Computed values

InGaO2 in R-3m was studied in hybrid DFT (HSE06), where its K_HSE06 equals 157 GPa, its elastic shear modulus μ at the HSE06 level equals 85 GPa and its Young's modulus E from the HSE06 hybrid functional equals 215 GPa.
NdGa3(BO3)4 in R32 was studied in hybrid DFT (HSE06), where its K_HSE06 equals 190 GPa, its elastic shear modulus μ at the HSE06 level equals 64 GPa and its Young's modulus E from the HSE06 hybrid functional equals 173 GPa.